Computed values

According to r2SCAN, KSb(PO4)2 (R-3, rhombohedral) has a weighted surface energy of the Wulff shape of 0.50 J/m², a Wulff area fraction of the main facet family of 58 %, a Wulff shape flatness of 2.77, an elongation of the Wulff shape of 1, an equilibrium morphology sphericity of 0.74 and a nanoparticle formation energy (size 5 nm) of -2.103 eV/atom. According to a dielectric-dependent hybrid with spin–orbit coupling, the LaLuO3/Ba0.5Sr0.5Hf0.25Ti0.75O3 heterojunction, strained to YLuO3 (001) has a valence band offset (LaLuO3 relative to Ba0.5Sr0.5Hf0.25Ti0.75O3) of 0.174 eV, a theoretical bandgap of LaLuO3 of 6.57 eV and a theoretical bandgap of Ba0.5Sr0.5Hf0.25Ti0.75O3 of 3.41 eV. According to r2SCAN shifted to the HSE06 gap, Ho4GaSbS9 (Aea2, orthorhombic) has a long-wavelength index of refraction of 2.66, a high-frequency dielectric constant ε∞ of 7.06, an index of refraction at 589 nm of 2.84, a Δn (long-wavelength limit) of 0.120, a birefringence at 589 nm of 0.158 and a V-number of 11. At the r2SCAN+rVV10 level, the 121Sb Mössbauer resonance in LaAuSb2 (P4/nmm, tetragonal) shows a ⟨δ⟩ relative to InSb of -0.35 mm/s. At the r2SCAN shifted to the HSE06 gap level, Ag2GeS3 (Imm2, orthorhombic) shows a long-wavelength index of refraction of 2.73, a high-frequency dielectric constant ε∞ of 7.46, an index of refraction at 589 nm of 2.77, a Δn (long-wavelength limit) of 0.083, a birefringence at 589 nm of 0.774 and an absorption threshold for vertical transitions at α = 1 μm⁻¹ of 0.89 eV. According to r2SCAN+rVV10, CsTlMgBr4 (P21/m) has a mean Cs Bader volume of 39.8 Å^3, a mean Tl Bader volume of 32.0 Å^3, a mean Mg Bader volume of 6.2 Å^3 and a mean Br Bader volume of 41.9 Å^3. At the r2SCAN+rVV10 level, Ba3InAs3 (Pnma, orthorhombic) shows a bulk modulus of 35 GPa. According to r2SCAN, La2Ni3Ga (P63/mmc, hexagonal) has a spectral width of the indefinite-permittivity range of 0.00 eV and a mean imaginary part of the interband dielectric function from 800 to 2500 nm of 44. According to r2SCAN, Mn2Ga2Sn (C2/m, monoclinic) has a d ln M/d ln V of 0.94 and a hydrostatic bulk modulus of 61.5 GPa. According to r2SCAN, AgCu3S2 (Ibam) has a density-of-states mass of conduction electrons of 0.29 m_e, an effective density of states in the conduction band at room temperature of 3.9e+18 per cm³, an energy separation to the next conduction band of 0.53 eV, a hole effective mass mh* of 1.2 m_e, a density of states effective mass of holes of 1.9 m_e and a Nv at room temperature of 6.7e+19 per cm³. According to r2SCAN, Zr2CrB6 (P6/mmm) has a plasma frequency of 3.19 eV, an rms Fermi velocity ⟨v_F²⟩^(1/2) of 5.12 ×10⁵ m/s, an electrical resistivity times electron MFP of 26.5 ×10⁻¹⁶ Ω m², a smallest principal plasma frequency of 3.16 eV, a Drude plasma energy (maximum over directions) of 3.26 eV and a ρ0λ along the best axis of 24.3 ×10⁻¹⁶ Ω m². According to r2SCAN+rVV10, C12H10MnN2O6 (C2/c) has a second-order elastic constant C11 of 36.0 GPa, a second-order elastic constant C12 of 18.8 GPa, a second-order elastic constant C13 of 11.2 GPa, a second-order elastic constant C22 of 110 GPa, a second-order elastic constant C23 of 11.0 GPa and a second-order elastic constant C33 of 28.7 GPa. At the N12 level, the (11-20) face of CoNiCu2 (P3m1, trigonal) (slab thickness = 7.4 Å) shows a magnetic moment per atom of 0.51 Bohr magnetons per atom. According to r2SCAN, ordered Au3In0.5Al1.5 (P21/m, monoclinic) has a plasma frequency of 5.04 eV, an rms Fermi velocity ⟨v_F²⟩^(1/2) of 7.83 ×10⁵ m/s, an electrical resistivity times electron MFP of 16.2 ×10⁻¹⁶ Ω m², a smallest principal plasma frequency of 4.08 eV, a Drude plasma energy (maximum over directions) of 5.51 eV and a ρ0λ along the best axis of 14.0 ×10⁻¹⁶ Ω m². According to LDA, the (100) face of ordered Zr0.5Ti0.5Si (Pmn21, orthorhombic) (slab thickness = 5.6 Å) has a density of states within about 0.2 eV of the Fermi energy of 0.555 states/eV per atom. At the r2SCAN level, BaMg2IrAl (P4/mmm) shows a Bader partial charge averaged over Ba sites of 1.05 e, a Bader partial charge averaged over Mg sites of 1.34 e, a Bader partial charge averaged over Ir sites of -4.96 e and a Bader partial charge averaged over Al sites of 1.24 e. According to HSE06, the (101) surface of chalcopyrite ZnSnN2 (I-42d) (ending in half a plane of N over Zn, N and Sn, from the bulk band edges) has a surface electron affinity (EA) of 5.17 eV. At the r2SCAN level, W57Si31Nb12 metallic glass (remark: a learned potential made the glass) shows a harmonic cV at 100 K of 0.113 J g⁻¹ K⁻¹, a harmonic cV at 150 K of 0.145 J g⁻¹ K⁻¹, a harmonic cV at 200 K of 0.164 J g⁻¹ K⁻¹, a harmonic cV at 250 K of 0.175 J g⁻¹ K⁻¹, a harmonic cV at room temperature of 0.181 J g⁻¹ K⁻¹ and a harmonic cV at 400 K of 0.189 J g⁻¹ K⁻¹. At the r2SCAN level, Na4CuAgAs2 (C2/m) shows a second-order elastic constant C11 of 69.2 GPa, a second-order elastic constant C12 of 8.5 GPa, a second-order elastic constant C13 of 33.0 GPa, a second-order elastic constant C22 of 68.7 GPa, a second-order elastic constant C23 of 7.1 GPa and a second-order elastic constant C33 of 67.3 GPa. According to HSE06, MgP2 (Pna21, orthorhombic) has a theoretical band gap of 2.05 eV. At the r2SCAN+rVV10 level, RbYPo2 (R-3m, rhombohedral) shows a formation energy relative to the convex hull of 0.0 meV per atom, a cohesive energy of 3.90 eV/atom, a ρ of 6.26 g/cm3 and a formation enthalpy with spin-orbit coupling of -1.278 eV/atom. According to PBEsol, NiCo4Ge2 (R-3m, rhombohedral) (+0.75% biaxial strain parallel to (0001)) has a strain component in the direction normal to (0001) of -0.452 %. According to HSE06 with spin–orbit coupling, BiP5 (P21/m, monoclinic) has a Seebeck coefficient S of the undoped material at room temperature of -21 μV K⁻¹, a Seebeck coefficient S of the undoped material at 600 K of -15 μV K⁻¹ and a Seebeck coefficient S of the undoped material at 900 K of -8 μV K⁻¹. At the HSE06 level, the (110) face of NaH3ZnO3 (P42bc, tetragonal) (slab thickness = 7.6 Å) shows an E_vac − E_VBM of 7.37 eV. At the r2SCAN level, ScCuAl (P-62m, hexagonal) (remark: metallic, and in good metals electrons carry most of the heat) shows a B/G ratio of 2.10, a longitudinal sound velocity of 6.14 km s⁻¹, a shear wave velocity of 3.31 km s⁻¹, an average sound speed v_avg of 3.70 km s⁻¹, a T_Debye of 433 K and a κph,min of 1.1 W/(m K). According to r2SCAN, Ba2Au3Ge (Pmm2, orthorhombic) has a bulk modulus of 51 GPa. According to r2SCAN, Ta6Nb5Sb (Immm, orthorhombic) has a worst-axis ρ0λ of 14.3 ×10⁻¹⁶ Ω m². At the HSE06 level, a configurationally random alloy of Ba0.5Sr0.5MoO4 (I41/a, tetragonal) shows a conduction band edge near k = (0.38, 0.36, 1) relative to the VBM of 5.59 eV. At the HSE06 level, Fr3AlF6 (Fm-3m, cubic) shows a theoretical band gap of 7.75 eV. According to PBEsol, the (111) face of Mn3Pt (Pm-3m, cubic) (slab thickness = 6.2 Å) (remark: doubtful) has a density of states within about 0.2 eV of the Fermi energy of 1.153 states/eV per atom, a spin polarization near the Fermi level of 8.34 % and a largest local magnetic moment (spin contribution) of 2.116 Bohr magnetons. According to r2SCAN, Mg6Sc7Ti5S24 (P-3m1, trigonal) has a volume of 20.8 Å³ per atom. According to r2SCAN, Hf2NiPdCu2In2 (P-4m2, tetragonal) has a Cu 3d electron count per atom (filled states) of 9.7, a normalized first moment of the occupied Cu 3d projected density of states about EF of -3.47 eV, an In 5s electron count per atom (filled states) of 1.1, a normalized first moment of the occupied In 5s projected density of states about EF of -6.75 eV, an In 5p electron count per atom (filled states) of 2.7 and a normalized first moment of the occupied In 5p projected density of states about EF of -3.26 eV.